Computed values

When In3AlP4 (No. 121) is calculated with GGA-PBE, the conventional cell volume is 807.9 Å³ and the number of atoms in the cell is 32.
We ran rVV10 on Cu2Ge2Se2TeS (No. 6) and found that its volume of the conventional unit cell is 168.5 Å³ and its number of formula units Z is 1.
When ThAsN (No. 11) is calculated with r²SCAN, the volume of the unit cell is 125.3 Å³, the number of formula units Z is 2 and the volume per atom is 20.89 Å³.
We ran HISS on V6SnGe (No. 200) and found that its volume of the conventional unit cell is 110.6 Å³, its number of formula units Z is 1 and its volume per atom is 13.82 Å³.
When Mg4CdHgZn2Se8 (Pm) is calculated with r²SCAN, the volume of the conventional unit cell is 416.9 Å³, the number of atoms in the cell is 16 and the volume per atom is 26.06 Å³.
When Cs2SiTe3 (C2/m) is calculated with r²SCAN, the cell volume (24 atoms) is 1107 Å³.
We ran GGA-PBEsol on AsGa2AlN4 (Pm) and found that its unit cell volume (Z = 1) is 95.88 Å³.
When CoNiAl2 (No. 123) is calculated with GGA-PBEsol, the unit cell volume (Z = 1) is 46.10 Å³.
When Ba2MnO3 (No. 164) is calculated with HSE, the cell volume is 103.0 Å³, the number of atoms in the cell is 6 and the volume per atom is 17.17 Å³.
We ran SevenNet-l3i5 (machine-learned potential) on TiNbN (No. 129) and found that its cell volume (6 atoms) is 77.96 Å³ and its volume per atom is 12.99 Å³.
We ran GGA-PBE on WN (No. 186) and found that its volume of the unit cell (4 atoms) is 47.62 Å³.
When Cu2ZnSnS4 (No. 39) is calculated with r²SCAN, the cell volume V (32 atoms) is 641.6 Å³.
When BaCaSn2O6 (No. 121) is calculated with GGA-PBEsol, the volume of the conventional unit cell (20 atoms) is 267.6 Å³.
We ran GGA-PBE on InAl2N3 (No. 156) and found that its conventional cell volume is 74.11 Å³, its number of formula units Z is 1 and its volume per atom is 12.35 Å³.
We ran revPBE on MgO (No. 225) and found that its unit cell volume is 78.88 Å³ and its number of atoms in the cell is 8.
We ran r²SCAN on La3Rh2CdGa2 (Amm2) and found that its cell volume V (16 atoms) is 383.7 Å³.
When CuBe3AlO5 (No. 156) is calculated with r²SCAN, the conventional cell volume (10 atoms) is 79.90 Å³.
When Ra2MgPoO6 (No. 225) is calculated with r²SCAN, the conventional cell volume is 597.6 Å³ and the number of formula units Z is 4.
We ran r²SCAN on CsFe2(PO4)2 (No. 82) and found that its conventional cell volume (52 atoms) is 1007 Å³ and its volume per atom is 19.36 Å³.
When NaAuHfO3 (No. 8) is calculated with r²SCAN, the volume of the conventional unit cell is 670.6 Å³ and the number of atoms in the cell is 48.
When K2Pt4Zn3 (No. 72) is calculated with r²SCAN, the cell volume V is 799.6 Å³, the number of atoms in the cell is 36 and the volume per atom is 22.21 Å³.
When In2Al2SSe3 (No. 8) is calculated with rVV10, the volume of the unit cell is 433.8 Å³, the number of formula units Z is 2 and the volume per atom is 27.11 Å³.
We ran r²SCAN on Cu2CoBr4 (I-42m) and found that its cell volume is 351.1 Å³ and its number of atoms in the cell is 14.
When Ta4FeCu (No. 124) is calculated with r²SCAN, the unit-cell volume is 190.0 Å³ and the number of atoms in the cell is 12.
When HfSn2S4Se2 (No. 164) is calculated with rVV10, the cell volume (Z = 1) is 220.6 Å³.
When CuAu-ordered GaAlAs2 (No. 115) is calculated with AM05, the unit-cell volume is 91.60 Å³ and the number of atoms in the cell is 4.
When Ba2AuP (No. 166) is calculated with MACE-MPA-0 (machine-learned potential), the unit-cell volume (hexagonal axes, Z = 3) is 451.2 Å³.
We ran SevenNet-0 (machine-learned potential) on MgSn2O5 (No. 63) and found that its conventional cell volume is 433.1 Å³ and its number of formula units Z is 4.
We ran GFN1-xTB (tight binding) on Sn2GeSi (No. 122) and found that its conventional cell volume (16 atoms) is 446.5 Å³.
We ran HSE06+D3 on PtOsP8F24 (R3m) and found that its volume of the conventional unit cell (hexagonal axes) is 1631 Å³ and its number of formula units Z is 3.
When ZrFe5Ge (Cmcm) is calculated with r²SCAN, the unit cell volume is 372.7 Å³ and the number of formula units Z is 4.
When PtSi4 (Ccce) is calculated with MS-B86bl, the unit cell volume (Z = 4) is 302.0 Å³ and the volume per atom is 15.10 Å³.